According to LDA, Na₃TeF (space group Pm3̄m, No. 221) has a lowest optical phonon at the zone centre (negative if imaginary) of 116.2 cm⁻¹.
According to MACE-MPA-0 (machine-learned potential), TbInS₂ (space group R3̄m, No. 166) has a lowest optical phonon at the zone centre (negative if imaginary) of 34.40 cm⁻¹.
At the SOGGA level, BeZn₂STe₂ (space group P6₃mc, No. 186) shows a lowest optical phonon at the zone centre (negative if imaginary) of 30.37 cm⁻¹.
At the PBEsol level, CsRbTeF₆ (space group P3, No. 143) (+0.5% equibiaxial strain in (0001)) shows a lowest optical phonon at the zone centre (negative if imaginary) of 37.98 cm⁻¹, a mean electronic relative permittivity of 2.470, a long-wavelength refractive index (mean over directions) of 1.572 and a birefringence (extraordinary less ordinary index) of -0.053.
According to HSE06+D3(BJ), Ta2CTe2 (space group R-3m) (on the lattice of Ta2CSe2) has a lowest optical phonon at the zone centre (negative if imaginary) of 107.7 cm⁻¹.
According to LDA, In₂SeS (space group P2/m, No. 10) (remark: doubtful: it relaxed to a cell whose proportions differ from the given one's by over 8%) has a lowest optical phonon at the zone centre (negative if imaginary) of 38.04 cm⁻¹, a mean electronic relative permittivity of 13.22 and a long-wavelength refractive index (mean over directions) of 3.636.
At the r2SCAN level, ScTe (space group P6₃/mmc, No. 194) (P = 1.5 GPa) shows a lowest optical phonon at the zone centre (negative if imaginary) of 77.81 cm⁻¹.
According to GFN1-xTB (tight binding), TiIr7 (space group Fm-3m) (+1% biaxial strain in the (001) plane) has a lowest optical phonon at the zone centre (negative if imaginary) of 78.75 cm⁻¹.
According to HSE06, Cd3HgS2Se2 (space group R3m) (+1.12% shear strain between [0001] and [11-20]) has a lowest optical phonon at the zone centre (negative if imaginary) of 24.26 cm⁻¹.
According to r2SCAN, Ge₃N₄ (space group I4̄3d, No. 220) has a lowest optical phonon at the zone centre (negative if imaginary) of 152.3 cm⁻¹.
According to MACE-MPA-0+D3(BJ) (machine-learned potential), H₄GeNCl₃ (space group R3, No. 146) (P = 0.5 GPa) has a lowest optical phonon at the zone centre (negative if imaginary) of 51.57 cm⁻¹.
According to HSE06, BaSrCrTaO₆ (space group F4̄3m, No. 216) (remark: not the ground state) has a lowest optical phonon at the zone centre (negative if imaginary) of 86.79 cm⁻¹.
According to MACE-MPA-0 (machine-learned potential), NaCl-type CdS (-0.5% equibiaxial strain in (110)) has a lowest optical phonon at the zone centre (negative if imaginary) of 121.6 cm⁻¹.
At the r2SCAN level, GaAl2AsBi2 (space group P3m1) shows a lowest optical phonon at the zone centre (negative if imaginary) of 24.49 cm⁻¹, a mean lattice thermal conductivity at 300 K of 8.551 W/(m K), a lattice thermal conductivity across the c axis at 300 K of 10.23 W/(m K) and a mean lattice thermal conductivity at 300 K with a single isotope of each element of 8.577 W/(m K).
At the PET-OMAD-S (machine-learned potential) level, Ga₃AlN₂P₂ (space group Cmm2, No. 35) shows a lowest optical phonon at the zone centre (negative if imaginary) of 121.9 cm⁻¹.
According to PET-OMat-S (machine-learned potential), NaLiAu₂Pb₂Te₄ (space group P2, No. 3) (-1% uniaxial deformation along [100]) has a lowest optical phonon at the zone centre (negative if imaginary) of 24.07 cm⁻¹.